[r²SCAN] magnesium mercury telluride (MgHg3Te4) in P-43m: VRH Poisson's ratio = 0.344, polycrystalline P-wave velocity = 2.929 km/s, polycrystalline transverse sound velocity = 1.429 km/s, Debye temperature from elastic wave velocities = 146.0 K
[r2SCAN+rVV10] sodium magnesium gold telluride (NaMgAuTe2) in P2/c: convex hull distance ΔE_hull = 47 meV atom⁻¹, E_coh per atom = 3.08 eV atom⁻¹, calculated density = 5.77 g/cm3, formation energy with SOC = -0.709 eV atom⁻¹
[r2SCAN+rVV10] ScN2H6Br3 in P-1: convex hull distance ΔE_hull = 0.0 meV atom⁻¹, E_coh per atom = 3.68 eV atom⁻¹, calculated density = 2.94 g/cm3
[r²SCAN] sodium lithium scandium fluoride (NaLiScF5) in C2/c: shortest Li–F distance = 1.84 Å, shortest Sc–F distance = 2.00 Å, shortest Na–F distance = 2.32 Å